Calculated properties

Within PET-OMat-S (machine-learned potential), MnCoTe [No. 216] (under uniaxial strain of -3% in the [111] direction) is found to have a strain energy of 6.774 meV/atom and a uniaxial stress (tension positive) of -4.396 GPa. MgAlIn₂ [No. 119] (-3% (001) biaxial strain) was studied in MACE-MPA-0 (machine-learned potential), where its strain energy equals 6.775 meV/atom and its mean biaxial stress (tension positive) equals -1.668 GPa. Rb₂ZrClI₃Br₂ [No. 8] (under uniaxial strain of +3% in the [001] direction) was studied in vdW-DF3-opt2, where its strain energy equals 1.920 meV/atom and its uniaxial stress (tension positive) equals 0.531 GPa. Within MACE-MPA-0 (machine-learned potential), Zr₂CrWTa₄C₈ [No. 2] (-3% (001) biaxial strain) is found to have a strain energy of 43.65 meV/atom and a mean biaxial stress (tension positive) of -21.72 GPa. Within rSCAN, BaSrZr2O6 [Imm2] (-2% uniaxial strain along [100]) is found to have a strain energy of 4.479 meV/atom and a uniaxial stress (tension positive) of -4.799 GPa. Within DFT (r2SCAN), Mg₂TiO₄ [No. 164] (shear strain of +1.5% between the [11̄00] and [0001] directions) is found to have a strain energy of 0.338 meV/atom and a shear component of the stress tensor of 0.642 GPa. Within MACE-MPA-0 (machine-learned potential), ordered Ta₀.₅Nb₀.₅Co₃Al₂ [No. 139] (-0.75% (001) biaxial strain) is found to have a strain energy of 1.218 meV/atom and a mean biaxial stress (tension positive) of -2.074 GPa. Within PET-MAD-S 1.6 (machine-learned potential), Zn₃Sb₂ [No. 12] ((010) plane strained biaxially by +2.4%, remaining dimensions unchanged) is found to have a strain energy of 7.528 meV/atom and a mean biaxial stress (tension positive) of 1.862 GPa. TeSe₂ [No. 5] (under uniaxial strain of -1.6% in the [010] direction) was studied in rVV10 (remark: doubtful: it relaxed to a cell whose proportions differ from the given one's by over 8%), where its strain energy equals 0.522 meV/atom and its uniaxial stress (tension positive) equals -0.381 GPa. beta-Ga₂O₃ (+1.5% (010) biaxial strain) was studied in GFN1-xTB (tight binding), where its strain energy equals 3.719 meV/atom and its mean biaxial stress (tension positive) equals 3.469 GPa. zinc-blende Si₀.₅Ge₀.₅ (+1.5% (111) biaxial strain) was studied in DFT-LDA, where its strain energy equals 5.623 meV/atom and its mean biaxial stress (tension positive) equals 2.759 GPa. KZn₂BO₃Cl₂ [No. 155] (+1.5% (0001) biaxial strain) was studied in DFT (PBEsol), where its strain energy equals 3.109 meV/atom and its mean biaxial stress (tension positive) equals 1.643 GPa. Within MACE-MPA-0 (machine-learned potential), ordered In₀.₆Al₀.₄Sb₀.₆As₀.₄ [No. 8] (+1% (001) biaxial strain) is found to have a strain energy of 1.329 meV/atom and a mean biaxial stress (tension positive) of 0.693 GPa. Within MACE-MPA-0 (machine-learned potential), NiGe₂ [No. 64] (+2% (010) biaxial strain) is found to have a strain energy of 6.771 meV/atom and a mean biaxial stress (tension positive) of 3.407 GPa. Within DFT (r2SCAN), Zn₇CuO₈ [No. 123] ((110) plane strained biaxially by +2%, remaining dimensions unchanged) (remark: doubtful) is found to have a strain energy of 10.21 meV/atom. Within MACE-MPA-0 (machine-learned potential), Y₈Pd [No. 189] (-0.8% (0001) biaxial strain) is found to have a strain energy of 0.985 meV/atom and a mean biaxial stress (tension positive) of -0.655 GPa. Within DFT (r2SCAN), TiSi₂C₃ [No. 156] (-3% strain along [0001], no Poisson relaxation) is found to have a strain energy of 14.70 meV/atom and a uniaxial stress (tension positive) of -14.06 GPa. TiPtSi [F-43m] (+3% biaxial strain in the (110) plane) was studied in PET-MAD-S 1.6 (machine-learned potential), where its strain energy equals 26.84 meV/atom and its mean biaxial stress (tension positive) equals 7.919 GPa. Within EAM (force field), PtNi₆Au [No. 123] (-0.75% (001) biaxial strain) is found to have a strain energy of 0.752 meV/atom and a mean biaxial stress (tension positive) of -1.386 GPa. chalcopyrite MgSiP₂ (+2% strain along [110], no Poisson relaxation) was studied in BLYP, where its strain energy equals 3.207 meV/atom and its uniaxial stress (tension positive) equals 2.333 GPa. V2PdSi2 [P4/mbm] (-2.25% biaxial strain in the (001) plane, other dimensions held) was studied in DFT (r2SCAN) (remark: doubtful), where its strain energy equals 21.45 meV/atom. K₂AgSbO₄ [No. 82] (-1% (001) biaxial strain) was studied in r²SCAN+SOC, where its strain energy equals 0.799 meV/atom and its mean biaxial stress (tension positive) equals -0.670 GPa. Within DFT (PBEsol), Ru₃As₇P₅ [No. 1] (+3% strain along [010], no Poisson relaxation) is found to have a strain energy of 10.84 meV/atom and a uniaxial stress (tension positive) of 6.502 GPa. δ-Ni₂Si (under uniaxial strain of +2% in the [010] direction) was studied in PET-OMat-S (machine-learned potential), where its strain energy equals 2.762 meV/atom and its uniaxial stress (tension positive) equals 4.190 GPa.